Simulation summary

| compound | space group | method | formation energy [eV atom⁻¹] |
|---|---|---|---|
| LuAt3 | Cmcm | rVV10 | -1.20 |